DFT results

At the DFT-HSE06 level, Y4Zr3O12 [P-1] shows a bulk modulus K at the HSE06 level of 170 GPa, a modulus of rigidity from HSE06 of 84 GPa and a HSE06 Young's modulus of 216 GPa.
According to DFT-HSE06, tetragonal CaCuSF [P4/nmm, tetragonal] has a bulk modulus K at the HSE06 level of 76.6 GPa, a modulus of rigidity from HSE06 of 38 GPa and a HSE06 Young's modulus of 99 GPa.